First-principles data

trigonal Ge₁₃SiSn₂ (space group P3m1) was studied in GFN1-xTB (tight binding), where its unit-cell volume equals 400.8 Å³ and its number of formula units Z equals 1.
monoclinic C₁₂H₈Cl₂FeN₄ (space group P2₁/c) was studied in r²SCAN+rVV10, where its unit cell volume equals 615.1 Å³ and its number of atoms in the cell equals 54.